Calculated properties

C13H14BrNO4 (C2) was studied in r²SCAN+rVV10, where its m$_e$* along a equals 23 m_e.